Simulation summary

* Sc₂CoAgSn₂ [P3m1, no. 156]: r²SCAN with spin–orbit coupling orbital moments (spins along a, Co) 0.084 μB
* LiNb8O10 [I41/amd]: r2SCAN meta-GGA colour CIELAB (L*) 63, colour CIELAB (a*) 1, colour CIELAB (b*) -6, colour CIELAB (C*) 6
* BaBi₂O₆ [P-31m, no. 162]: r2SCAN meta-GGA band edge's slope at 300 K (valence edge at a fixed lattice) 0.58 meV/K, band edge's zero point shift (valence edge at a fixed lattice) 245 meV, band edge's shift at 300 K (valence edge at a fixed lattice) 358 meV
* TiTaV₄ [F-43m, no. 216]: r2SCAN meta-GGA magnetic moment 0.2 μB per atom